Calculated properties

formula & symmetry & theory & remark & net magnetic moment [μB per formula unit] \\
\hline
UGeS & P4/nmm, tetragonal & DFT-r2SCAN & other calculations of this phase find no net moment & 2.45 \\
Ni31GeO32 & Pm-3m & r2SCAN+U & - & 2.00 \\
Sc$_5$Fe$_2$Ag & I4/mcm, tetragonal & DFT-r2SCAN & - & 1.39 \\
Sc$_6$Co$_5$Cu$_3$Sn$_6$ & P3m1, trigonal & DFT-r2SCAN & - & 0.00 \\
HfTi6Sn4 & R-3m & DFT-r2SCAN & the magnetic order is undecided & 0.00 \\
Fe$_{13}$Ge$_3$ & Pm$\bar{3}$m, cubic & mBEEF & - & 33.04 \\
lanthanum metaborate (LaB$_3$O$_6$) & R3, rhombohedral & DFT-PBE & - & 0.00 \\
Ca$_3$MgCo$_2$Ni$_6$ & R3m, rhombohedral & DFT-r2SCAN & - & 4.65 \\
NaCaFeO$_2$F$_2$ & P4/nmm, tetragonal & r2SCAN+U & - & 0.00 \\
Fe4PdNi5 & Pmmm & DFT-HSE06 & another spin order may be lower & 16.41 \\
Mg$_4$In$_5$ & I4/mmm, tetragonal & DFT-r2SCAN & - & 0.00 \\
BiInTe & Pnma, orthorhombic & rev-vdW-DF2 & - & 0.00 \\
AsTeF & Cmc21 & r2SCAN+rVV10 & - & 0.00 \\
VCo$_2$B$_4$ & P4$_2$/mmc, tetragonal & DFT-r2SCAN & - & 0.00 \\
CrPdPt & P4/mmm, tetragonal & DFT-PBE & - & 0.00 \\
TlAgSe$_2$ & P$\bar{3}$1m, trigonal & PBE0 & - & 0.00 \\
MgCo & P4/mmm & DFT-HSE06 & - & 1.71 \\
Ba$_3$InCl$_3$F$_6$ & P6$_3$/m, hexagonal & DFT-r2SCAN & - & 0.00 \\
V2Si & I4/mcm & DFT-r2SCAN & the magnetic order is undecided & 0.59 \\
K5Np2F12 & C2/m & DFT-r2SCAN & - & 7.00 \\
niobyl phosphate (NbO(PO$_4$)) & P4/n, tetragonal & r2SCAN+U & - & 0.00 \\
cubic Laves phase PuCo$_2$ & - & DFT-r2SCAN & - & 2.99 \\
TlAl$_2$AsO$_6$ & P$\bar{3}$, trigonal & r2SCAN+rVV10 & - & 0.00 \\
V2AgO6 & P-1 & PBEsol+U & other calculations of this phase find no net moment & 1.00 \\